First-principles data

Within HSE06+D3, Hf3S8Zr (space group R-3m) is found to have a unit cell volume (hexagonal axes) of 840.4 Å³, a number of formula units Z of 3 and a volume per atom of 23.34 Å³.
Within PBEsol, Co3Ir (space group P-6m2) is found to have a unit cell volume of 92.91 Å³ and a number of formula units Z of 2.
MnNiGa (space group P63/mmc) was studied in MACE-MPA-0 (machine-learned potential), where its unit cell volume equals 77.84 Å³ and its number of formula units Z equals 2.
half-Heusler MgNiSb was studied in r2SCAN+rVV10, where its unit cell volume equals 217.4 Å³ and its number of atoms in the cell equals 12.
Within r2SCAN, C4MnSc3 (space group Immm) is found to have a unit cell volume (16 atoms) of 182.6 Å³.
Ba2CoO3 (space group P4/nmm) was studied in r2SCAN, where its unit cell volume (Z = 2) equals 205.2 Å³.
BaSrLa4Cd2O10 (space group I422) was studied in r2SCAN+D3(BJ)-ATM, where its unit cell volume equals 577.4 Å³ and its number of formula units Z equals 2.
Within PET-OMat-S (machine-learned potential), Al2GaInS6 (space group Pm) is found to have a unit cell volume of 242.9 Å³ and a number of formula units Z of 1.
Within SevenNet-l3i5 (machine-learned potential), NbO4Ru (space group Cmmm) is found to have a unit cell volume (12 atoms) of 138.0 Å³ and a volume per atom of 11.50 Å³.
Within PBEsol, IrLaSn2 (space group Cmcm) is found to have a unit cell volume (Z = 4) of 391.2 Å³ and a volume per atom of 24.45 Å³.
Within MS2, ordered Sc0.8Al0.1In0.1N (space group P-1) is found to have a unit cell volume of 225.7 Å³, a number of atoms in the cell of 20 and a volume per atom of 11.29 Å³.
FeMnN2 (space group I-42d) was studied in r2SCAN, where its unit cell volume (16 atoms) equals 172.5 Å³.
Bi3O7Pd (space group C222_1) was studied in r2SCAN, where its unit cell volume equals 616.9 Å³ and its number of atoms in the cell equals 44.
MgO7P2Sn (space group P-1) was studied in r2SCAN, where its unit cell volume equals 270.6 Å³ and its number of formula units Z equals 2.
Within r2SCAN, CuLa8Si2 (space group C2/m) is found to have a unit cell volume of 659.3 Å³ and a number of formula units Z of 2.
Within r2SCAN+rVV10, hexagonal BaSe3Ti is found to have a unit cell volume of 256.9 Å³ and a number of formula units Z of 2.
Ba2S3 (space group C2/m) was studied in r2SCAN+rVV10, where its unit cell volume equals 295.9 Å³ and its number of formula units Z equals 2.
Within r2SCAN, In5MgZr2 (space group Pbam) is found to have a unit cell volume of 349.3 Å³ and a number of formula units Z of 2.
Within SCAN+rVV10, La2O6PbSn (space group R3) is found to have a unit cell volume (hexagonal axes, 30 atoms) of 478.4 Å³.
Mo3S4Se4W (space group P1) was studied in PET-MAD-S 1.6+D3(BJ) (machine-learned potential), where its unit cell volume equals 231.2 Å³ and its number of formula units Z equals 1.
BrF5Sr (space group P-1) was studied in PBE0, where its unit cell volume (Z = 2) equals 263.6 Å³ and its volume per atom equals 18.83 Å³.
FeB (space group Cmcm) was studied in r2SCAN, where its unit cell volume equals 64.40 Å³, its number of atoms in the cell equals 8 and its volume per atom equals 8.050 Å³.
N2ScY (space group P4/mmm) was studied in LDA, where its unit cell volume (Z = 1) equals 50.35 Å³.
BaCdMnO4 (space group Fmm2) was studied in PET-OMat-S (machine-learned potential), where its unit cell volume equals 386.3 Å³, its number of formula units Z equals 4 and its volume per atom equals 13.80 Å³.